First-principles data

When ScAl2Ge (space group I4/mmm) is calculated with PBEsol with the coupling to phonons, the Sommerfeld coefficient γ is 3.36 mJ/(mol K²).